infinite-layer CuSrO2, +2.25% [110]/[001] shear strain / PBEsol+DMFT / electronic heat capacity coefficient γ 2.808 mJ/(mol K²)